BeZnSe<sub>2</sub> (space group P-4m2, tetragonal) was studied in DFT-r2SCAN, where its net moment per formula unit equals 0.00 μB. Within DFT-r2SCAN, AgMg<sub>5</sub> (space group Amm2, orthorhombic) is found to have a total spin moment of 0.00 μB per formula unit. Within OFR2, Ni<sub>2</sub>FeMgC (space group P4/mmm, tetragonal) (remark: other calculations of this phase find no net moment) is found to have a total magnetic moment of 1.70 μB per formula unit. CuFeSb (space group R3m) was studied in DFT-r2SCAN (remark: other calculations of this phase find no net moment), where its total magnetic moment per formula unit equals 2.78 Bohr magnetons. Within DFT-r2SCAN, CuAcRbO<sub>3</sub> (space group C2/m, monoclinic) is found to have a net magnetic moment of 0.00 μB per formula unit. Within PBEsol+SOC, UPdSb2 (space group P4/nmm) (remark: not the ground state) is found to have a magnetic moment of 1.34 μB per formula unit. Within DFT-r2SCAN, CdGeO3 (space group C2/c) is found to have a magnetic moment per formula unit of 0.00 μB. Within DFT-r2SCAN, Ga<sub>3</sub>Sc<sub>5</sub> (space group I4/mcm, tetragonal) is found to have a magnetic moment of 0.94 μB per formula unit. Within r2SCAN+SOC, Sn<sub>4</sub>CrC<sub>5</sub> (space group P3m1, trigonal) (remark: another spin order may be lower) is found to have a net moment per formula unit of 2.00 μB. Within DFT-r2SCAN, V2F5 (space group C2/c) is found to have a magnetic moment per formula unit of 5.00 μB. Within DFT-r2SCAN, ReV<sub>2</sub>O<sub>6</sub> (space group P4<sub>2</sub>/mnm, tetragonal) is found to have a total spin moment of 5.00 μB per formula unit. RuNi4Pd (space group P4/mmm) was studied in DFT-PBEsol (remark: doubtful; another spin order may be lower), where its net moment equals 1.23 μB/formula unit. Within LDA+U, Ge2VBiS5 (space group P3m1) (remark: another spin order may be lower) is found to have a magnetic moment of 2.00 μB per formula unit. Mn5As2Te2 (space group P-4m2) was studied in r2SCAN+rVV10 (remark: the magnetic order is undecided), where its magnetic moment equals 5.00 μB/formula unit. Within r2SCAN+U, Ni<sub>2</sub>LuO<sub>5</sub> (space group Pbam, orthorhombic) is found to have a net magnetic moment of 0.00 μB/formula unit. Within DFT-HSE06, beta-GaSe (space group P63/mmc) is found to have a total magnetic moment per formula unit of 0.00 μB. HfP (space group Fm-3m, cubic) was studied in DFT-r2SCAN, where its magnetic moment equals 0.00 μB/formula unit. Ga<sub>2</sub>B (space group I4/mmm, tetragonal) was studied in DFT-r2SCAN, where its magnetic moment equals 0.00 μB/formula unit. Within r2SCAN+rVV10, Cu<sub>4</sub>BiO<sub>3</sub> (space group P-1, triclinic) is found to have a net moment of 0.00 μB/formula unit. Within DFT-r2SCAN, Hf5TaFe4 (space group P4/mmm) is found to have a magnetic moment of 0.00 μB/formula unit. Within BLYP, MnCu<sub>6</sub>La<sub>4</sub>S<sub>10</sub> (space group P-1, triclinic) (remark: in its own antiferromagnetic order) is found to have a net moment of 0.00 μB/formula unit. Within r2SCAN+rVV10, CdPbK<sub>2</sub>Se<sub>4</sub> (space group I-42m, tetragonal) is found to have a total spin moment of 0.00 μB per formula unit. Within DFT-r2SCAN, Ta<sub>2</sub>O<sub>13</sub>Se<sub>4</sub> (space group Pc, monoclinic) is found to have a total magnetic moment per formula unit of 0.00 μB. Within DFT (LDA), Co<sub>3</sub>Y (space group R-3m, rhombohedral) is found to have a total spin moment per formula unit of 2.00 μB. Within DFT (LDA), Sn<sub>4</sub>Ir<sub>2</sub>Mn (space group R-3m, rhombohedral) (remark: not the ground state) is found to have a net magnetic moment of 3.01 μB per formula unit. SnIn<sub>3</sub>Cl<sub>5</sub> (space group Pc, monoclinic) was studied in r2SCAN+rVV10, where its magnetic moment equals 0.00 μB per formula unit. GaNi<sub>3</sub>Nb<sub>2</sub> (space group P6<sub>3</sub>/mmc, hexagonal) was studied in DFT-PBE, where its total magnetic moment equals 0.00 μB/formula unit. Within DFT-r2SCAN, LiYTeSe (space group R3m) is found to have a magnetic moment of 0.00 μB/formula unit. Within DFT (LDA), Nd2CuO4 (space group I4/mmm) (remark: other calculations of this phase find no net moment) is found to have a magnetic moment of 5.55 μB/formula unit. Within HSEsol, ThNa<sub>2</sub>S<sub>3</sub> (space group C2/m, monoclinic) is found to have a magnetic moment per formula unit of 0.00 μB. Within r2SCAN+U, CrYb<sub>2</sub>Na<sub>3</sub>O<sub>6</sub> (space group C2/m, monoclinic) is found to have a net moment of 0.00 μB/formula unit. ZnSr<sub>2</sub>F<sub>6</sub> (space group P2<sub>1</sub>/c, monoclinic) was studied in DFT-PBEsol, where its total magnetic moment per formula unit equals 0.00 μB.